According to r2SCAN, D024 HfPd3 (P63/mmc, hexagonal) has a ρ × λ (worst axis) of 45.2 ×10⁻¹⁶ Ω m².
According to r2SCAN with spin–orbit coupling, SrSnTa2O7 (I-4m2) (remark: The undoped crystal's own electrons and holes change the coefficient by 10 μV/K or more up to 10¹⁸ per cm³ at 600 K and up to 10¹⁹ at 900 K, and the second set's often at heavier doping and lower temperature too. Those values, of which some even have their sign reversed, hang on the gap, and on giving electrons and holes the same relaxation time. r2SCAN usually makes a gap too narrow. HSE06 gives these bands a gap of 1.33 eV) has a Seebeck coefficient α at 600 K without doping of -305 μV/K and a Seebeck coefficient α at 900 K without doping of -228 μV/K.
At the r2SCAN+rVV10 level, Rb2MgU2S6 (C2/m, monoclinic) shows a 6d-projected local density of states at the Fermi level per eV per uranium atom of 0.050, a 5f-projected local density of states at the Fermi level per eV per uranium atom of 0.91 and a 3p-projected local density of states at the Fermi level per eV per sulfur atom of 0.035.
At the r2SCAN with spin–orbit coupling level, electron transport in BaSi(AsO4)2 (C2/m, monoclinic) shows a Seebeck coefficient at 900 K and a carrier concentration of 1e+18 cm⁻³ of -545 μV/K, a Seebeck coefficient at 900 K and a carrier concentration of 1e+19 cm⁻³ of -348 μV/K and a Seebeck coefficient at 900 K and a carrier concentration of 1e+20 cm⁻³ of -165 μV/K.
According to PET-MAD-S 1.6 (machine-learned potential), CuSn4 (Ccce, orthorhombic) (+2% uniaxial strain along [010], other dimensions held) (remark: doubtful) has a strain energy per atom of 2.845 meV per atom and a σ (uniaxial, tension positive) of 1.830 GPa.
At the r2SCAN level, Mn3Pd2Pt3 (Cmmm) shows a main component V_zz of the EFG tensor at Pd of 2.73 ×10²¹ V/m², an asymmetry parameter of the electric field gradient at Pd of 0.92, a magnitude of the Pd quadrupole coupling constant of 43.5 MHz and a highest Pd NQR frequency of 11.7 MHz.
According to r2SCAN, Tm2O2(CN2) (P-3m1, trigonal) has a max. polar LO freq. of 2240 cm⁻¹.
At the r2SCAN level, a (001) slab of MgCo6AsP3 (Amm2, orthorhombic) (top layer Mg, then Co and, on the other side, top layer 2 Co, then P) shows a mean specific surface energy of 1.98 J m-2 and a mean surface stress (f_xx + f_yy)/2 (tension positive) of 1.0 N/m.
At the HSE06 level, ScNb2Zn (P4/mmm) shows a wavenumber of the lowest-lying optical phonon at the Brillouin zone centre (negative if imaginary) of 134.7 cm⁻¹.
At the PBE+U level, Bi3CrNbO9 (P21, monoclinic) shows a cell parameter a of 5.485 Å, a b-axis length of 5.543 Å, a unit cell dimension c of 12.83 Å and a cell angle beta (conventional cell) of 101.4 °.
At the r2SCAN level, a (321) slab of Cu3Ni4ZrO12 (Im-3, cubic) shows a surface energy of 1.4 J m-2.
According to r2SCAN, a (001) slab of Mn7Ir2Ga (I41/amd, tetragonal) has a surface energy of 1.4 J m-2.
According to HSE06, a (101) slab of ordered MgTe0.5S0.5 (I-42d, tetragonal) (top layer half a layer of Mg, then Te, from the bulk band edges) has a surface ionization energy of 6.4 eV.
According to optB86b-vdW, ordered MgAgGaSe1.5S1.5 (P1, triclinic) has a calculated bandgap of 0.5 eV.
According to r2SCAN, ScNi4Cu2 (I4/mmm, tetragonal) has a ρ × λ (worst axis) of 16.8 ×10⁻¹⁶ Ω m².
According to r2SCAN with spin–orbit coupling, holes in the valence band of Ruddlesden-Popper Sr2TiO4 (I4/mmm, tetragonal) has a maximum PF/τ at room temperature of 22 ×10¹⁰ W/(m K² s), a maximum PF/τ at 600 K of 43 ×10¹⁰ W/(m K² s) and a maximum PF/τ at 900 K of 52 ×10¹⁰ W/(m K² s).
At the r2SCAN, against HSE06's band edges level, Zn on Ga's site in LiAgGa2O4 (P63/mmc) shows an energy separation between the deepest defect level and the nearest band edge of 0.65 eV and a dopant acceptor ionisation energy from the valence-band edge of 0.65 eV.
According to HLE16, Rn (Fm-3m, cubic) has a median optical transition energy E_med of 11.32 eV.
At the r2SCAN level, LiAg3Np2S6 (C2/m, monoclinic) shows an occupation n_4d per Ag atom of 9.8, an occupied Ag 4d band center relative to the valence band maximum of -3.29 eV, an occupation n_6d per Np atom of 2.3, an occupation n_5f per Np atom of 4.0, an occupied Np 5f band center relative to the valence band maximum of -1.11 eV and an occupation n_3p per S atom of 4.7.
According to r2SCAN, a (001) slab of VCoB3 (Cmcm, orthorhombic) (top layer VCoB3, then VCoB3) has a surface energy of 3.5 J m-2.
According to r2SCAN, SrAg6In6 (Immm, orthorhombic) has an ω_p of 4.87 eV, a √⟨v_F²⟩ of 7.68 ×10⁵ m/s, a λ × ρ_0 of 17.2 ×10⁻¹⁶ Ω m², an ω_p,min of 4.37 eV, a maximum Drude plasma frequency of 5.45 eV and a product of resistivity and electron mean free path along the most favourable axis of 14.3 ×10⁻¹⁶ Ω m².
At the r2SCAN level, Sr5Ca2Sn3N2 (Cmmm, orthorhombic) (remark: metallic, and in good metals electrons carry most of the heat) shows a Pugh's ratio B/G of 1.27, a compressional wave velocity of 4.42 km s⁻¹, a shear sound velocity of 2.74 km s⁻¹, a v_m of 3.02 km s⁻¹, a T_D of 298 K and a minimum phonon thermal conductivity of 0.60 W m⁻¹ K⁻¹.
According to r2SCAN, TiV2Pt9 (P4/mmm, tetragonal) has a bulk modulus of 252 GPa.
According to r2SCAN, Be2GeSiP4 (I-4) (at 600 K) has a size of cubic forces relative to harmonic forces in per cent for classical thermal motion of 20, a Γ_4ph as a percentage of Γ_total for heat-carrying phonons of 10 and a coherences' conductivity κ_C as a percentage of total lattice thermal conductivity of 0.00.
At the HSE06 level, Ag3Cl2F (Cmc21, orthorhombic) shows a calculated bandgap of 2.0 eV.
According to r2SCAN+rVV10, a (-113) slab of C26H22Bi2Br6S4 (P-1, triclinic) (top layer H, then H2S) has a surface energy of 0.2 J m-2.
According to r2SCAN+rVV10 with HSE06 band edges, C2/c V2Se9(110) on C2/m Al2O3(100) has a valence band offset of V2Se9 with respect to Al2O3 of 1.69 eV and a conduction band offset of V2Se9 with respect to Al2O3 of -3.42 eV.
At the r2SCAN level, Hf6GeSb2 (P-62m, hexagonal) shows an ω_p of 1.79 eV, a √⟨v_F²⟩ of 3.02 ×10⁵ m/s, a λ × ρ_0 of 49.6 ×10⁻¹⁶ Ω m², an ω_p,min of 1.75 eV, a maximum Drude plasma frequency of 1.88 eV and a product of resistivity and electron mean free path along the most favourable axis of 47.7 ×10⁻¹⁶ Ω m².
According to r2SCAN, defect chalcopyrite HgAl2Se4 has a Kurtz–Perry effective second-harmonic generation coefficient d_KP of 26.7 pm/V, a maximum SHG coefficient d for parallel pump and harmonic polarizations of 36.5 pm/V and a Miller's delta of 0.174 pm/V.
At the r2SCAN+U level, Na2FeAtO6 (P21/c, monoclinic) shows an occupation n_3d per Fe atom of 5.6, an occupied Fe 3d band center relative to the valence band maximum of -5.65 eV, an occupation n_6p per At atom of 1.5, an occupied At 6p band center relative to the valence band maximum of -5.79 eV, an occupation n_2p per O atom of 5.0 and an occupied O 2p band center relative to the valence band maximum of -2.10 eV.
According to r2SCAN+rVV10, glassy Si0.81Al0.12Zr0.07O0.496N0.963 (remark: a learned potential made the glass) has a mean Born charge of Al of 2.88 e, a mean Born charge of N of -2.40 e, a mean Born charge of O of -2.01 e, a mean Born charge of Si of 3.27 e and a mean Born charge of Zr of 4.40 e.
At the r2SCAN+U level, CaFe4O6 (Cmcm, orthorhombic) shows a mean on-site interatomic force constant (IFC) for Ca of 145 N/m, a mean on-site interatomic force constant (IFC) for Fe of 191 N/m and a mean on-site interatomic force constant (IFC) for O of 160 N/m.